First-principles data

MgCu4In in F-43m, #216, zinc atom occupying an indium lattice site (Zn_In), 1 of 4 replaced
functional: hybrid DFT (HSE06)
density of states within about 0.4 eV of the Fermi level: 0.332 states/eV per atom

AlSe2 in P-1, #2
functional: HSE06+D3(BJ)
computed band gap: 1.90 eV

P63mc CdS(11-20) on P-3m1 SrMg2N2(10-11)
functional: r2SCAN+rVV10 with HSE06 band edges
valence offset (film less substrate): -1.54 eV
conduction offset (film less substrate): -2.29 eV

CaYSc2Se4 in P2/m, #10
functional: DFT (r2SCAN)
field gradient Vzz (Ca): -0.15 ×10²¹ V/m²
field gradient's asymmetry (Ca): 0.32
quadrupole coupling size (Ca): 0.152 MHz
highest NQR line (Ca): 0.032 MHz
field gradient Vzz (Y): -0.13 ×10²¹ V/m²
field gradient's asymmetry (Y): 0.43

ZrTiMoMn3 in P6_3mc, #186
functional: DFT (r2SCAN)
density: 7.08 g/cm³
cohesive energy: 4.37 eV/atom
states at Fermi level: 0.99 per eV per atom

Y4Pd15Bi in P4/mmm, #123
functional: DFT (r2SCAN)
colour CIELAB (L*): 76
colour CIELAB (a*): 0.00
colour CIELAB (b*): -6
colour CIELAB (C*): 6

K2Hg3Sn2S8 in Aea2
functional: r2SCAN+rVV10
field gradient Vzz (K): -0.57 ×10²¹ V/m²
field gradient's asymmetry (K): 0.74
quadrupole coupling size (K): 0.828 MHz
highest NQR line (K): 0.450 MHz
field gradient Vzz (Sn): -5.86 ×10²¹ V/m²
field gradient's asymmetry (Sn): 0.88

Ga4BSb5 in R3m, #160, lattice parameters set to Al4BSb5 values
functional: SevenNet-0 (machine-learned potential)
lowest optical phonon at the zone centre (negative if imaginary): 27.61 cm⁻¹

SrHfP2O8 in P-3
functional: DFT-PBEsol
hole mass (harmonic mean over directions): 2.122 m_e
median energy of the optical transitions: 10.64 eV

Ni9Ga2Sn in P4/mmm, #123
functional: DFT (r2SCAN)
permittivity at 633 nm (ε1): -13
permittivity at 633 nm (ε2): 25

K2NaInH6 in Fm-3m
functional: hybrid DFT (HSE06)
computed band gap: 2.21 eV

CdBeZn2S4 in P3m1, #156, under +6.75% shear between [1-100] and [0001]
functional: PBEsol+D3(BJ)
energy relative to the unstrained cell: 6.471 meV/atom
shear stress: 1.637 GPa

SrIn3Sn in Cmcm
functional: DFT (r2SCAN)
plasma frequency: 4.95 eV
rms Fermi velocity: 9.72 ×10⁵ m/s
resistivity times mean free path: 21.3 ×10⁻¹⁶ Ω m²
lowest plasma frequency: 2.41 eV
highest plasma frequency: 5.93 eV
resistivity times mean free path along best axis: 16.1 ×10⁻¹⁶ Ω m²

CaNi5Sn3 in Cmcm
functional: hybrid DFT (HSE06)
computed band gap: 0.00 eV

LaCoSi in P4/nmm, #129
functional: r2SCAN+rVV10
highest phonon frequency: 364 cm-1
mean phonon frequency: 208 cm-1
Debye temperature of the mean phonon frequency: 398 K
widest phonon gap: 81 cm-1
zero point energy: 38.6 meV/atom
isochoric specific heat at 298 K: 0.300 J/(g K)

TlNp6O18 in P1, #1
functional: r2SCAN+U
formation energy: -2.79 eV/atom

La2NiAs in Cmcm, #63
functional: r2SCAN+rVV10
plasma frequency: 2.56 eV
rms Fermi velocity: 3.40 ×10⁵ m/s
resistivity times mean free path: 27.3 ×10⁻¹⁶ Ω m²
lowest plasma frequency: 0.94 eV
highest plasma frequency: 3.48 eV
resistivity times mean free path along best axis: 15.0 ×10⁻¹⁶ Ω m²

BaSiP2O8 in C2/m, #12, (001) in-plane biaxial strain of -2.4%
functional: hybrid DFT (HSE06)
longest distance from Ba to its first shell of neighbours: 2.922 Å
strain normal to the (001) plane: 1.190 %

SrMgSi in Pnma, #62, lanthanum atom occupying a strontium lattice site (La_Sr), at the defect's most favorable μ limit
functional: r2SCAN with HSE06 band edges
formation energy with Fermi level in mid gap: 0.12 eV

Hf3Nb3B4 in Amm2
functional: SCAN
remark: doubtful: it includes the strain energy of another functional's geometry
energy of mixing from Nb3B2 and Hf3B2 in the P4/mbm structure: -20.02 meV/atom

C8H16Cu4I4S4 in P4/n, #85
functional: hybrid DFT (HSE06)
computed least direct gap: 2.76 eV
computed band gap with spin-orbit coupling: 2.57 eV
computed least direct gap with spin-orbit coupling: 2.72 eV

Ag2CuAsTe4 in I-4, #82, (110) in-plane biaxial strain of +1%
functional: DFT-PBEsol
lowest optical phonon at the zone centre (negative if imaginary): 29.72 cm⁻¹

BaVC in P4/nmm, #129
functional: DFT (r2SCAN)
net magnetic moment: 0.02 μB/atom

Ba2Pb in Pnma, #62, electron transport
functional: r2SCAN + spin-orbit coupling
remark: The undoped crystal's own electrons and holes change the coefficient by 10 μV/K or more up to 10¹⁸ per cm³ at 300 K, up to 10¹⁹ at 600 K and up to 10²⁰ at 900 K, and the second set's often at heavier doping and lower temperature too. Those values hang on the gap, and on giving electrons and holes the same relaxation time. r2SCAN usually makes a gap too narrow
Seebeck coefficient at 300 K (doping 1e+18 per cm³): -282 μV/K
Seebeck coefficient at 300 K (doping 1e+19 per cm³): -166 μV/K
Seebeck coefficient at 300 K (doping 1e+20 per cm³): -59 μV/K
Seebeck coefficient at 300 K (doping 1e+21 per cm³): -34 μV/K